Computed values

## Au₂Ta₄N₃ (space group P6₃/mmc)
r2SCAN meta-GGA results
ΔH_f: -0.9 eV per atom

## C₁₂H₃₀I₄N₂ (space group C2/m)
r2SCAN+rVV10 results
ΔH_f: -0.2 eV per atom

## In2Ga2P3As (space group P3m1)
HSE06 hybrid DFT results
ΔH_f: -0.4 eV per atom

## Pd4Si3Ge (space group Pm)
SevenNet-0 (machine-learned potential) results
remark: doubtful: it relaxed to a cell whose proportions differ from the given one's by over 8%
ΔH_f: -0.5 eV per atom

## Ni₂SnTe₂ (space group P6₃/mmc)
r2SCAN+rVV10 results
ΔH_f: -0.3 eV per atom

## Cs₄TeSeS₄ (space group Cm)
HSE06 hybrid DFT results
ΔH_f: -0.9 eV per atom

## SrRhSi3 (space group I4mm)
r2SCAN meta-GGA results
ΔH_f: -0.6 eV per atom

## La2NiRh (space group Amm2)
r2SCAN meta-GGA results
ΔH_f: -0.5 eV per atom

## CuMnCl₅ (space group C2/c)
r2SCAN+U+rVV10 results
ΔH_f: -1.0 eV per atom

## SrCaZnP₂ (space group Cmc2₁)
r2SCAN meta-GGA results
ΔH_f: -1.2 eV per atom

## Ba₆RhAg (space group R3̄)
r2SCAN meta-GGA results
ΔH_f: -0.2 eV per atom

## Li₆S₂Se (space group I4/mmm)
DFT (PBEsol) results
ΔH_f: -1.3 eV per atom

## RbKTcCl₆ (space group P3̄1c)
r2SCAN+rVV10 results
ΔH_f: -1.6 eV per atom

## SbTe (space group P-3m1)
r2SCAN+rVV10 results
ΔH_f: -0.1 eV per atom

## Ag₂MoI₄O₁₄ (space group C2/c)
PBE+D3 results
ΔH_f: -0.6 eV per atom

## Ba₂Sr₃Bi₃ (space group P6₃/mcm)
r2SCAN+rVV10 results
ΔH_f: -1.1 eV per atom